## O4VZn2 in Imma
Meep, on r2SCAN with the gap of HSE06 results
extinction ratio of the wire-grid polariser at a wavelength of 248 nm: 19.5 dB
WGP transmission T (λ = 248 nm): 54 %

## B2 AlCo in Pm-3m
Meep, on r2SCAN results
extinction ratio of the wire-grid polariser at a wavelength of 248 nm: 42.0 dB
WGP transmission T (λ = 248 nm): 35 %

## MnO6Se2Sr in P21/c
Meep, on r2SCAN+U with the gap of HSE06 results
extinction ratio of the wire-grid polariser at a wavelength of 248 nm: 1.4 dB
WGP transmission T (λ = 248 nm): 94 %

## rutile CrO2
Meep, on r2SCAN+U results
extinction ratio of the wire-grid polariser at a wavelength of 248 nm: 35.5 dB
WGP transmission T (λ = 248 nm): 44 %

## O8Ru3Sr2 in C2/m
Meep, on r2SCAN with the gap of HSE06 results
extinction ratio of the wire-grid polariser at a wavelength of 248 nm: 18.5 dB
WGP transmission T (λ = 248 nm): 55 %